crystal & space group & theory & remark & result \\
\hline
AgCl6Tl2V & C2/m & r2SCAN+U & - & largest atomic moment 1.76 μB; magnetisation 0.00 T; lead of parallel spins over the best other order -1 meV per magnetic atom \\
HPd8 & F-43m & r2SCAN & - & largest atomic moment 0.36 μB; magnetisation 0.21 T; size of the spin polarisation at Fermi level 59 %; lead of parallel spins over the best other order 4.2 meV per magnetic atom \\
FeLi2O4V & Cm & r2SCAN & - & largest atomic moment 3.65 μB; magnetisation 0.00 T; lead of parallel spins over the best other order -184.1 meV per magnetic atom \\
Co2Ni3B4 & Immm & r2SCAN & - & largest atomic moment 0.97 μB; magnetisation 0.00 T; size of the spin polarisation at Fermi level 0.0 %; lead of parallel spins over the best other order -4 meV per magnetic atom \\
TiBr3 & Cmcm & r2SCAN+U+rVV10 & the magnetic order is undecided & largest atomic moment 0.90 μB; magnetisation 0.10 T; lead of parallel spins over the best other order 0.0 meV per magnetic atom \\
Cr2CuO12S2 & P-1 & r2SCAN & - & largest atomic moment 2.17 μB; magnetisation 0.05 T; lead of parallel spins over the best other order -86 meV per magnetic atom \\
Cs2VMnH6 & Fm-3m & r2SCAN & - & largest atomic moment 4.03 μB; magnetisation 0.64 T; lead of parallel spins over the best other order 20 meV per magnetic atom \\
MgNiO4Pt & Imma & HSE06 & - & largest atomic moment 1.70 μB; magnetisation 0.00 T; lead of parallel spins over the best other order -85 meV per magnetic atom \\